Simulation summary

We ran r2SCAN on PdPtCuAg (space group R3m, No. 160) and found that its free-carrier plasma frequency is 6.49 eV, its vF,rms is 7.39 ×10⁵ m/s, its electrical resistivity times electron MFP is 9.07 ×10⁻¹⁶ Ω m², its minimum plasma frequency is 5.05 eV, its highest plasma frequency ωp in any direction is 7.10 eV and its ρλ product along the best axis is 7.48 ×10⁻¹⁶ Ω m².

When the point defect V_O^× in perovskite YTiO3 (space group Pnma, No. 62) (site 8d at 0.19 0.56 0.69, O-rich) is calculated with r2SCAN+U, the change in net magnetic moment is 0.0 μB.

We ran r2SCAN+U on Sr2CoSbO6 (space group P2_1/c, No. 14) and found that its calculated VBM–CBM gap is 1.60 eV.

When Al2Te5 (space group Cmc2_1, No. 36) is calculated with r2SCAN+rVV10 and r2SCAN, the Fröhlich polaron constant α of conduction electrons is 1.05, the electron polaron binding energy is 17 meV and the average ħω_LO is 15 meV.